DFT results

monoclinic Au2Pd2Sc in C2/m, #12 by r²SCAN => position of the reflectivity dip 690 nm, reflectance at the dip 47 %